Na2CuGaF6 (C2/m) | r²SCAN | average Na-site bond length (4 nearest neighbors) 2.251 Å